DFT results

wurtzite magnesium telluride, electrons in the conduction band by r2SCAN with spin–orbit coupling -> peak τ-scaled power factor σS²/τ at 300 K 19 ×10¹⁰ W/(m K² s), peak τ-scaled power factor σS²/τ at 600 K 68 ×10¹⁰ W/(m K² s), peak τ-scaled power factor σS²/τ at 900 K 120 ×10¹⁰ W/(m K² s)